Simulation summary

Measurements on Zr3Al (L1_2, Pm-3m) find a Young's modulus of 135 GPa. Within r2SCAN, Zr3Al (P63/mmc) is found to have a shear modulus of 49 GPa and a Young's modulus of 126 GPa. Within r2SCAN, ScNbCr4 (F-43m) is found to have a shear modulus of 60.7 GPa, a Young's modulus of 134 GPa, a Poisson ratio of 0.11, a density of 6.41 g/cm³ and a universal anisotropy index of 0.06. PdCuAu2 (P4/mmm) was studied in r2SCAN, where its shear modulus equals 39.9 GPa, its Young's modulus equals 111 GPa, its Poisson ratio equals 0.39, its density equals 15.2 g/cm³, its hydrostatic bulk modulus equals 164 GPa and its universal anisotropy index equals 0.83. La7Sn3N2 (Cmmm, orthorhombic) was studied in r2SCAN, where its shear modulus equals 30.1 GPa, its Young's modulus equals 77.3 GPa, its Poisson ratio equals 0.29, its density equals 6.80 g/cm³ and its hydrostatic bulk modulus equals 59.6 GPa. AgIn3Sb2Te2 (P-4m2, tetragonal) was studied in r2SCAN, where its shear modulus equals 18 GPa and its Young's modulus equals 46 GPa. Within r2SCAN+rVV10, Ag2Te2Se (P-1, triclinic) is found to have a shear modulus of 13.4 GPa, a Young's modulus of 35.5 GPa, a Poisson ratio of 0.33, a density of 7.05 g/cm³, a hydrostatic bulk modulus of 30.7 GPa and a universal anisotropy index of 2.0. Experimentally, Gd2Ge2O7 (phase not stated) has a density of 6.7 g/cm³. Gd2Ge2O7 (Fd-3m, cubic) was studied in r2SCAN, where its shear modulus equals 116 GPa, its Young's modulus equals 295 GPa, its Poisson ratio equals 0.27, its density equals 7.58 g/cm³, its hydrostatic bulk modulus equals 210 GPa and its universal anisotropy index equals 0.00. Within r2SCAN, TaMn2Pt9 (P4/mmm, tetragonal) is found to have a shear modulus of 97 GPa and a Young's modulus of 257 GPa.